First-principles data

At the PBE0@PBE level, RbKCl2 (P4/mmm) shows a calculated E_gap of 7.15 eV.